Simulation summary

1. YPtBi (F-43m): BLYP unit cell volume 322.0 Å³, number of formula units Z 4
2. MgCdZn2S4 (P3m1): r2SCAN meta-GGA unit cell volume (8 atoms) 174.0 Å³